| formula | symmetry | system | functional | remark | result |
|---|---|---|---|---|---|
| HfCuTlSeS₂ | Cmcm | - | r2SCAN | - | cell volume per atom 23 Å3/atom |
| Au₃Pd₄Fe | P4/mmm | - | r2SCAN | - | EFG V_zz (Fe) 0.66 ×10²¹ V/m²; (V_xx − V_yy)/V_zz at the Fe site 0.00 |
| HgMg₂S₃ | Fdd2 | (132) surface | r2SCAN | - | specific surface energy 0.5 J/m² |
| cubic K2PtBr6 | Fm-3m | - | HSE06 | - | theoretical band gap 2.0 eV |
| NiZnB₂O₅ | P1̄ | - | HSE06 | the magnetic order is undecided | largest atom-resolved magnetic moment 1.73 μB; saturation magnetization 0.00 T; energy gain of the FM state over the most stable alternative spin configuration 0.0 meV per magnetic atom |
| CuYPbS₃ | Pnma | - | r2SCAN | - | Pugh's ductility index (B/G) 1.93; speed of longitudinal sound waves 4.16 km/s; v_t 2.30 km/s; average sound velocity 2.57 km/s; θ_D 273 K; minimum lattice thermal conductivity 0.63 W/mK |
| PtGd₂BaO₅ | P4/mbm | - | r2SCAN | - | stiffness matrix element C11 212 GPa; stiffness matrix element C12 117 GPa; stiffness matrix element C13 91.1 GPa; stiffness matrix element C33 278 GPa; stiffness matrix element C44 55.2 GPa; stiffness matrix element C66 76.2 GPa |
| Sn₆PdBa₂ | P3̄m1 | (101̄0) surface, 5.9 Å thick film | PBEsol | - | mean density of states in a window of roughly ±0.2 eV centred on E_F 0.444 states/eV per atom |
| CuAuRhY | Pmmm | at the lattice parameters of YRhAuAg | PBEsol | - | mean density of states in a window of roughly ±0.2 eV centred on E_F 0.139 states/eV per atom; free-carrier plasma energy averaged over all directions 3.396 eV; product of resistivity and electron mean free path, averaged over directions 34.32 10⁻¹⁶ Ω m² |
| α-O | C2/m | at 1.5 GPa | LDA | doubtful | hole effective mass (harmonic mean over directions) 4.052 mₑ |
| InNi₂Tb₂ | P4/mbm | - | r2SCAN | - | EFG V_zz (Ni) 6.54 ×10²¹ V/m²; (V_xx − V_yy)/V_zz at the Ni site 0.10; absolute value of eQV_zz/h at the nickel nucleus 25.6 MHz; position of the highest-frequency peak in the nickel NQR spectrum 12.8 MHz; EFG V_zz (In) 8.73 ×10²¹ V/m²; (V_xx − V_yy)/V_zz at the In site 0.00 |
| ScYO₃ | Imma | - | r2SCAN | - | mean atoms-in-molecules (AIM) basin volume for Y 13.2 Å³; mean atoms-in-molecules (AIM) basin volume for Sc 8.1 Å³; mean atoms-in-molecules (AIM) basin volume for O 13.8 Å³ |
| GaNi₃Ta₂ | P6₃/mmc | - | r2SCAN | - | perceptual lightness L* 80; a* 0.00; CIELAB b* -1; CIELAB chroma C* 1 |
| Sr6CaHf(BO3)6 | R-3 | at 300 K | r2SCAN | - | median heat-carrier MFP 12 nm; median heat-carrier speed 2.7 km/s; thermal-conductivity-weighted median phonon lifetime 3.9 ps |
| monoclinic WMgO₄ | - | based on the r2SCAN crystal structure | diffusion Monte Carlo | - | cohesive energy per atom 6.00 eV atom⁻¹ |
| ZnAlCrO4 | P4122 | - | r2SCAN | - | formation energy -2.6 eV atom⁻¹ |
| BeTl₂Br₄ | P2₁/m | - | HSE06 | - | theoretical min. direct gap 4.21 eV; theoretical fundamental gap including spin–orbit effects 3.80 eV; theoretical min. direct gap (incl. SOC) 3.89 eV |
| Ru5Co7 | P3m1 | - | r2SCAN | - | unit-cell parameter a 2.623 Å; cell length c 24.42 Å; crystallographic density D_x 10.48 g/cm3; avg. NN distance r_NN 2.518 Å |
| C₁₂H₆N₄O₂Zn | Pc | - | r2SCAN+rVV10 | - | 3d-projected electron count per Zn site in the occupied bands 9.9; occupied Zn 3d band center relative to the valence band maximum -5.62 eV; 2p-projected electron count per C site in the occupied bands 2.6; occupied C 2p band center relative to the valence band maximum -5.16 eV; 2p-projected electron count per O site in the occupied bands 4.8; occupied O 2p band center relative to the valence band maximum -4.29 eV |
| film of Pt(111) (Fm3̄m) on TiAl(101) (P4/mmm) | - | - | r2SCAN+rVV10 | - | separation work 5.95 J/m²; shortest interfacial contact distance 2.58 Å; Φ(Pt) − Φ(TiAl) 1.40 eV |
| BiBrTe/antimonene bilayer | - | - | HSE06 with r2SCAN's spin-orbit shift | - | theoretical band gap E_g of antimonene 1.47 eV; theoretical band gap E_g of BiBrTe 1.41 eV |
| Tl5Te2Cl | I4/mcm | (001) surface, ending in half a plane of Cl over 2 Tl, from the bulk band edges | r2SCAN+rVV10 | - | surface electron affinity χ 3.9 eV |
| Tl₂CO₃ | C2/m | - | r2SCAN+rVV10 and r2SCAN | - | mean energy of the longitudinal polar phonons 32 meV |
| Ti₃P | P4₂/n | (100) surface, top layer Ti, then P and Ti | r2SCAN | - | specific surface energy 2.1 J/m² |
| FeZnP₂O₇ | P1̄ | - | r2SCAN+U | - | stiffness matrix element C44 44.2 GPa; stiffness matrix element C55 55.1 GPa; stiffness matrix element C66 65.9 GPa; stiffness matrix element C14 6.0 GPa; stiffness matrix element C15 25.2 GPa; stiffness matrix element C16 1.6 GPa |
| Fe₄ZrP₂ | P4₂/mnm | - | r2SCAN | - | perceptual lightness L* 76; a* 0.00; CIELAB b* -1; CIELAB chroma C* 1 |
| BiSbS₃ | Pnma | (100) surface | r2SCAN+D4 | - | surface ionization potential 5.8 eV |
| H₂CuSeO₅ | P1̄ | - | SCAN+rVV10 | - | maximum local spin moment 0.734 μB |
| ScTeSe | Cmcm | - | r2SCAN+rVV10 | - | Im ε_inter at ħω = 0.5 eV 2.7; Im ε_inter at ħω = 0.75 eV 1.1; Im ε_inter at ħω = 1 eV 1.5; Im ε_inter at ħω = 1.25 eV 2.1; Im ε_inter at ħω = 1.5 eV 3.1; Im ε_inter at ħω = 2 eV 8.2 |
| Bi₄Zn₂CaSr | I4mm | - | r2SCAN+rVV10 | - | ε_1 at 633 nm 13; imaginary part of the dielectric constant at a wavelength of 633 nm 11 |
| Fe5Pt6Al | Cmmm | - | r2SCAN | - | 3d-projected electron count per Fe site in the occupied bands 6.5; occupied Fe 3d band centre relative to E_F -3.36 eV; 5d-projected electron count per Pt site in the occupied bands 9.0; occupied Pt 5d band centre relative to E_F -3.94 eV; 3p-projected electron count per Al site in the occupied bands 2.4; occupied Al 3p band centre relative to E_F -4.69 eV |
| CoY₄Si₂ | P6̄ | - | r2SCAN | the magnetic order is undecided | largest atom-resolved magnetic moment 1.53 μB; saturation magnetization 0.08 T; absolute DOS spin polarization at E_F 37 %; energy gain of the FM state over the most stable alternative spin configuration 3 meV per magnetic atom |